Computed values

Ta2B3Se (space group P-3m1)
functional: GGA-PBE
net magnetic moment: 0.00 μB per formula unit

trigonal Ba$_{4}$BN$_{3}$H$_{2}$ (space group P-3m1)
functional: HSE
total magnetic moment per formula unit: 0.00 μB